Compound & Symmetry & System & Theory & Remark & Lower limit of the stable charge-state range [e] \\
\hline
wurtzite GaN & P63mc & As on N's site next to Li on Ga's site & HSE & As_N–Li_Ga can rearrange into a lower defect; shallow levels aren't counted & -2 \\
sapphire (Al$_2$O$_3$) & - & Cu$_{\mathrm{i}}$–Zn$_{\mathrm{Al}}$ complex & HSE & the host may rearrange around Zn_Al–Cu_i(-2); Zn_Al–Cu_i can rearrange into a lower defect; shallow levels aren't counted & -2 \\
wurtzite BeO & - & Va$_{\mathrm{O}}$–Va$_{\mathrm{O}}$ complex & HSE & v_O–v_O(-4) may not be converged; shallow levels aren't counted & -4 \\